Simulation summary

MgCd₂Sn₃O₆ [P1, #1], S_O (next to 2 Cd and 2 Sn), 1 in 12
functional: HSE06+D3(BJ)
calculated widest gap near the Fermi level: 2.560 eV
calculated gap between filled and empty levels: 2.560 eV

IrTeSe₂ [P1, #1]
functional: r²SCAN
shear modulus: 28.5 GPa
Young's modulus: 72.9 GPa
Poisson ratio: 0.28
density: 8.13 g/cm³
hydrostatic bulk modulus: 50.1 GPa
universal anisotropy index: 1.5

CaCo₂Ga₃ [Cmcm, #63], (310) surface plane
functional: r²SCAN
surface energy: 1.2 J/m2

FeScF₅ [P2₁/c, #14]
functional: r2SCAN+U
nearest neighbours (Fe–F): 1.94 Å
nearest neighbours (Sc–F): 1.99 Å